Task: estimate the DFT-r2SCAN result for C4 Co1 Sc3 in Immm.
Answer: E_above_hull 0.0 meV/atom, cohesion energy 6.44 eV atom⁻¹, N(EF) 0.26 per eV per atom, γ_band 4.80 mJ/(mol K²) and D_calc 4.54 g cm⁻³
In the lab, it shows a Sommerfeld coefficient of 5.704 mJ/(mol K²) (specific heat).

Task: estimate the PBEsol+DMFT result for corundum-type V2O3 in R-3c (+0.5% biaxial strain in the (11-20) plane).
Answer: electronic specific heat coefficient 77.10 mJ/(mol K²)

Q: What does r2SCAN+rVV10 give for amorphous Zr0.58Al0.37Ti0.05O1.815 (remark: a learned potential made the glass)?
A: The phonon entropy at 300 K is 2.02 k_B per atom and the ZPVE is 76.1 meV/atom.

Q: What does PBEsol+DMFT give for Al3 Ni2 in Immm?
A: The electronic specific heat coefficient is 5.285 mJ/(mol K²).